Crystal	Symmetry	Method	Remark	Result	observed
silver niobium fluoride Ag6NbF12	R-3	DFT (r2SCAN)	-	unscreened plasma frequency 0.37 eV; rms electron group velocity at EF 0.52 ×10⁵ m/s; figure of merit ρ0λ 205 ×10⁻¹⁶ Ω m²; minimum plasma energy ħω_p 0.24 eV; max. plasma freq. 0.42 eV; electrical resistivity times electron mean free path (ρ·λ) for transport along the best axis 160 ×10⁻¹⁶ Ω m²	-
Cd2Ge2As3P	C2	r2SCAN+rVV10	-	density 5.37 g/cm^3; formation energy ΔEcp relative to the most competing phases 2 meV atom⁻¹; cohesive energy per atom 3.08 eV/atom	-
cubic CoAl(110)/tetragonal CuGaS2(101) interface	-	r2SCAN+rVV10	this method failed a lab check: work of separation	work of interfacial separation 1.60 J m⁻²	-
B2 TiCo	-	DFT (r2SCAN)	-	Curie point 605 K; mean-field estimate of the ordering temperature 758 K; θCW 758 K; magnon energy bandwidth 685 meV	Curie-Weiss temperature = -440 K